Calculated properties

According to r2SCAN, tetragonal Pd9Pt2Ag [P4/mmm] has an energy above hull (E_hull) of 15 meV atom⁻¹, an E_coh of 4.28 eV per atom, a DOS at EF of 1.37 per eV per atom, a band-structure Sommerfeld coefficient γ_band of 38.6 mJ/(mol K²), a crystallographic density Dx of 13.29 g/cm^3 and an energy of formation including the spin-orbit interaction of -0.023 eV per atom.
According to r2SCAN, Sr3MgGa [Cmcm] has an energy above hull (E_hull) of 65 meV atom⁻¹, an E_coh of 2.16 eV per atom, a DOS at EF of 0.69 per eV per atom, a band-structure Sommerfeld coefficient γ_band of 8.10 mJ/(mol K²) and a crystallographic density Dx of 3.22 g/cm^3.
According to PBEsol+DMFT, tetragonal PtNiAgAl3 [P4mm] has an electronic heat capacity coefficient of 4.332 mJ/(mol K²).
According to r2SCAN, tetragonal HfZrAu [P4/mmm] has an energy above hull (E_hull) of 5 meV atom⁻¹, an E_coh of 5.62 eV per atom, a DOS at EF of 0.37 per eV per atom, a band-structure Sommerfeld coefficient γ_band of 2.64 mJ/(mol K²), a crystallographic density Dx of 12.47 g/cm^3 and an energy of formation including the spin-orbit interaction of -0.476 eV per atom.
According to PBEsol+DMFT, tetragonal Zr2MoAu [P4/mmm] has an electronic heat capacity coefficient of 7.328 mJ/(mol K²).
At the r2SCAN level, tetragonal MnNiIr6 [P4/mmm] shows an energy above hull (E_hull) of 62 meV atom⁻¹, an E_coh of 6.41 eV per atom, a DOS at EF of 0.87 per eV per atom, a band-structure Sommerfeld coefficient γ_band of 16.32 mJ/(mol K²), a crystallographic density Dx of 19.19 g/cm^3 and an energy of formation including the spin-orbit interaction of -0.089 eV per atom.
According to r2SCAN, harmonic, orthorhombic BeCN2 [Cmc2_1] has an upper edge divided by lower edge of the lowest-frequency gap in the r2SCAN phonon spectrum (set to 1 without a gap) of 1.02, a zero-point energy (ZPE) calculated with r2SCAN of 143.0 meV atom⁻¹ and a vibrational contribution to the entropy at 298 K using the r²SCAN functional of 26.0 J/(mol K).
At the r2SCAN+rVV10, harmonic level, monoclinic Rb4Hf2(O2)F10 [C2/m] (element: O) shows an upper edge divided by lower edge of the lowest-frequency gap in the r2SCAN phonon spectrum (set to 1 without a gap) of 1.06, a zero-point energy (ZPE) calculated with r2SCAN of 46.1 meV atom⁻¹, a vibrational contribution to the entropy at 298 K using the r²SCAN functional of 518 J/(mol K), an oxygen phonon band centre ωav (r2SCAN) of 409 cm-1, an average force constant of the O atoms from the r2SCAN meta-GGA of 222 N/m and a one-dimensional root-mean-square displacement of oxygen at 0 K from r2SCAN of 0.0693 Å.
According to r2SCAN, rhombohedral Ba2AgAu6Si [R-3m] has an energy above hull (E_hull) of 57 meV atom⁻¹, an E_coh of 3.73 eV per atom, a DOS at EF of 0.40 per eV per atom, a band-structure Sommerfeld coefficient γ_band of 9.5 mJ/(mol K²), a crystallographic density Dx of 10.75 g/cm^3 and an energy of formation including the spin-orbit interaction of -0.512 eV per atom.
According to r2SCAN+rVV10, triclinic ZnV2O2F8 [P-1] has a constant-volume heat capacity at 50 K of 51 J/(mol K), a constant-volume heat capacity at 100 K of 124 J/(mol K), a constant-volume heat capacity at 200 K of 212 J/(mol K), a constant-volume heat capacity at 298 K of 255 J/(mol K), a constant-volume heat capacity at 600 K of 300 J/(mol K) and a constant-volume heat capacity at 1000 K of 315 J/(mol K).
According to PET-MAD, harmonic, on a structure that the potential relaxed and DFT didn't, orthorhombic YAg3PdO4 [Pnma] has an ω_upper/ω_lower of the lowest phonon gap (MLIP, 1 if none) of 1.13, a zero-point vibrational energy (ZPVE) from a machine-learning interatomic potential of 49.0 meV atom⁻¹ and a S_vib (298 K, MLIP) of 261.0 J/(mol K).
At the r2SCAN level, delafossite CuGaO2 [R-3m] shows a direction-averaged CLTE at 300 K of 6.416 ×10⁻⁶ K⁻¹, an α⊥c(300 K) of 8.551 ×10⁻⁶ K⁻¹, a c-axis coefficient of thermal expansion (CTE) at 300 K of 2.147 ×10⁻⁶ K⁻¹, a thermodynamic Grüneisen parameter γth at 300 K of 1.102, a heat capacity at 300 K under constant pressure of 77.04 J/(mol K) and an entropy at 298.15 K of 80.52 J/(mol K). In the lab, it shows a standard entropy of 83.3 J/(mol K) (298 K).